First-principles data

orthorhombic Al4GeS7 [Pmn2_1], p-type conduction / r2SCAN+SOC / maximum power factor per unit relaxation time (PF/τ) at 300 K 12 ×10¹⁰ W/(m K² s) / maximum power factor per unit relaxation time (PF/τ) at 600 K 15 ×10¹⁰ W/(m K² s) / maximum power factor per unit relaxation time (PF/τ) at 900 K 15 ×10¹⁰ W/(m K² s)
tetragonal Ca2RhPt3Si4 [P-4m2] / r²SCAN / density of states at the Fermi energy 0.31 per eV per atom
orthorhombic Nd3TaO7(110) [C222_1], O termination above O and 2 O, from the bulk band edges / r²SCAN (remark: 4f levels left out) / surface ionization potential (IP) 6.80 eV
hexagonal cesium cadmium bromide, cadmium-on-cesium antisite (Cd_Cs), in the growth that favours it most / r2SCAN+rVV10 with HSE06 band edges / E_form at the VBM (q = +1) -0.67 eV / E_form at the VBM (q = 0) 1.65 eV / E_form at the VBM (q = -1) 4.20 eV